Simulation summary

Sr3Pt2Au2Ge4 [Immm]
functional: r2SCAN meta-GGA
width of the hyperbolic region: 0.04 eV
mean ε2 over 800–2500 nm (interband only, no Drude term): 23

TiMo [Pm-3m], double counting: fixed, kelvin: 600
functional: PBEsol+DMFT at 600 K with a fixed double counting, paramagnetic
DMFT gap in the paramagnetic phase: 0.0 eV
effective mass enhancement from dynamical mean-field theory: 1.10
linear specific-heat coefficient γ (DMFT, per f.u.): 10.1 mJ/(mol K²)
largest screened local moment along one axis from paramagnetic DMFT: 0.20 μ_B
largest DMFT instantaneous on-site magnetic moment (z component): 1.78 μ_B

Pd6BiTe [P4/mmm]
functional: r2SCAN meta-GGA
imaginary dielectric function ε_2 (interband only) at 0.5 eV: 78
imaginary dielectric function ε_2 (interband only) at 0.75 eV: 42
imaginary dielectric function ε_2 (interband only) at 1 eV: 29
imaginary dielectric function ε_2 (interband only) at 1.25 eV: 20
imaginary dielectric function ε_2 (interband only) at 1.5 eV: 27
imaginary dielectric function ε_2 (interband only) at 2 eV: 29

MnTiTeO6 [P-31c], calculated at 300 K
functional: r2SCAN+U
intragranular κ_lat along the a axis (grain size 100 nm): 4.6 W/m-K
lattice thermal conductivity along the b axis within a single 100 nm grain: 4.6 W/m-K
grain-interior phonon thermal conductivity parallel to c at 100 nm grain size: 2.8 W/m-K